First-principles data

r2SCAN meta-GGA gives Co2Pt7 [P-31m] a net magnetisation of 6.36 μB per formula unit.
optB86b-vdW gives orthorhombic HoScO3 [Cmcm] (remark: 4f moments left out) a total magnetic moment of 0.00 μB per formula unit.
r2SCAN meta-GGA gives cubic BeO [F-43m] a net magnetisation of 0.00 μB per formula unit.
r2SCAN meta-GGA predicts that W5Si3 [I4/mcm] has a M_tot per f.u. of 0.00 Bohr magnetons.